Simulation summary

Compound  Symmetry  Theory  Result
phenakite (beryllium silicate)  -  BEEF-vdW  unit cell volume (hexagonal axes, 126 atoms) 1148 Å³; volume per atom 9.110 Å³
NbCoAl5  P4/mmm  PET-OMat-S (machine-learned potential)  volume of the conventional unit cell (Z = 1) 108.6 Å³
SrAuSi2P3  P21/m  SevenNet-0 (machine-learned potential)  cell volume 322.3 Å³; number of atoms in the cell 14; volume per atom 23.02 Å³
Ba2AuInO4  P4/mmm  r2SCAN  unit cell volume (8 atoms) 148.6 Å³
Pt4CuZn3  I4/mmm  PBEsol  conventional cell volume 220.6 Å³; number of formula units Z 2
MgCd3S2Se2  R3m  PBEsol  unit cell volume (hexagonal axes) 490.9 Å³; number of formula units Z 3; volume per atom 20.45 Å³
Ag2P2S7  C2/m  r2SCAN  unit cell volume (Z = 2) 499.6 Å³
Au3Cu  Pmmn  MACE-MPA-0 (machine-learned potential)  unit cell volume (Z = 2) 134.2 Å³; volume per atom 16.77 Å³
K2NaAlH6  Fm-3m  r2SCAN+rVV10  unit cell volume (40 atoms) 512.0 Å³
HfRuRhIn  P-43m  PBEsol  volume of the conventional unit cell 259.4 Å³; number of atoms in the cell 16
KZnHF2  P4/mmm  r2SCAN+rVV10  cell volume V 61.55 Å³; number of formula units Z 1
AlSiCN  R3m  HSE06  volume of the conventional unit cell (hexagonal axes) 124.3 Å³; number of atoms in the cell 12